First-principles data

According to DFT-r2SCAN, HfZrAl$_2$ [Amm2] has a main component V$_{zz}$ of the EFG tensor at Hf of -20.4 ×10²¹ V/m², a quadrupole asymmetry parameter for hafnium of 0.49, a Hf quadrupolar coupling constant C$_Q$ (absolute value) of 1659 MHz, a maximum hafnium nuclear quadrupole resonance (NQR) frequency of 347 MHz, a main component V$_{zz}$ of the EFG tensor at Zr of -9.35 ×10²¹ V/m² and a quadrupole asymmetry parameter for zirconium of 0.55.
At the r2SCAN+U level, Na$_4$UMo$_4$O$_{16}$ [I4$_1$/a] shows an elastic modulus c$_{11}$ of 75.5 GPa, an elastic modulus c$_{12}$ of 29.6 GPa, an elastic modulus c$_{13}$ of 36.1 GPa, an elastic modulus c$_{33}$ of 70.1 GPa, an elastic modulus c$_{44}$ of 20.8 GPa and an elastic modulus c$_{66}$ of 18.9 GPa.